crystal; space group; theory; energy above hull [meV/atom]; cohesive energy [eV/atom]; density [g/cm³]
orthorhombic rubidium palladium rhodium sulfide (Rb2PdRh2S4); Fmmm, #69; DFT (r2SCAN); 27; 3.96; 4.65